PBE0 predicts that ilmenite NiTiO3 (space group R-3) has a conventional cell volume (hexagonal axes) of 300.9 Å³, a number of formula units Z of 6 and a volume per atom of 10.03 Å³. PBE+D3(BJ) gives SnSSe (space group C2/m) a conventional cell volume of 290.5 Å³, a number of formula units Z of 4 and a volume per atom of 24.21 Å³. r²SCAN predicts that cesium nickel platinum oxide (Cs4Ni3PtO8) (space group Cm) has a conventional cell volume (32 atoms) of 722.6 Å³. LDA predicts that AuGaGeSe4 (space group I-4) has a conventional cell volume of 324.9 Å³, a number of formula units Z of 2 and a volume per atom of 23.21 Å³. r²SCAN gives strontium calcium nitride (SrCaN12) (space group F222) a conventional cell volume of 785.2 Å³ and a number of formula units Z of 4. PBE gives W2TeO9 (space group Cmmm) a conventional cell volume (24 atoms) of 364.7 Å³. r²SCAN gives sodium gadolinium iodide (Na3GdI6) (space group C2) a conventional cell volume of 792.6 Å³ and a number of atoms in the cell of 20. r²SCAN gives cobalt iron nitride (CoFe3N4) (space group P-43m) a conventional cell volume of 84.96 Å³ and a number of atoms in the cell of 8. PBEsol gives Zn4S3Te (space group Amm2) a conventional cell volume of 340.4 Å³ and a number of formula units Z of 2. r²SCAN predicts that mercury titanium selenide (Hg2TiSe4) (space group C2) has a conventional cell volume of 392.8 Å³ and a number of formula units Z of 2. OFR2 gives LaYGaIn intermetallic (space group F-43m) a conventional cell volume (Z = 4) of 413.9 Å³. PBEsol gives Mg2Ni2Al intermetallic (space group Immm) a conventional cell volume of 150.5 Å³ and a number of formula units Z of 2. GFN1-xTB (tight binding) predicts that Ga2PAs (space group P3m1) has a conventional cell volume of 92.69 Å³, a number of formula units Z of 1 and a volume per atom of 23.17 Å³. BEEF-vdW predicts that A15 V3Ni has a conventional cell volume of 102.2 Å³, a number of atoms in the cell of 8 and a volume per atom of 12.78 Å³. r²SCAN predicts that P4Ta2O11 (space group P-1) has a conventional cell volume of 514.8 Å³ and a number of atoms in the cell of 34. WC predicts that indium phosphide (InP) has a conventional cell volume of 202.7 Å³ and a number of formula units Z of 4. PBEsol gives Au6In5 (space group C2/m) a conventional cell volume of 450.2 Å³ and a number of atoms in the cell of 22. r²SCAN gives calcium nickel silicide (CaNi3Si2) (space group C2/m) a conventional cell volume of 350.2 Å³ and a number of formula units Z of 4. PBEsol gives MgSc2Ga2 intermetallic (space group P4/mbm) a conventional cell volume (10 atoms) of 193.9 Å³. PET-OMat-S (machine-learned potential) predicts that hafnium tantalum carbide (Hf3TaC4) (space group Pmmm) has a conventional cell volume of 97.24 Å³ and a number of formula units Z of 1. HSE06 gives Ge3N2O3 (space group Cmcm) a conventional cell volume (32 atoms) of 339.0 Å³ and a volume per atom of 10.60 Å³. HSE06 predicts that Ni3In2Bi intermetallic (space group P-6m2) has a conventional cell volume (6 atoms) of 106.1 Å³. r²SCAN predicts that lithium copper scandium selenide (LiCuSc2Se4) (space group R3m) has a conventional cell volume (hexagonal axes, 24 atoms) of 499.4 Å³ and a volume per atom of 20.81 Å³. r2SCAN0 gives lithium beryllium chloride (Li2BeCl4) (space group Fd-3m) a conventional cell volume of 977.2 Å³, a number of atoms in the cell of 56 and a volume per atom of 17.45 Å³.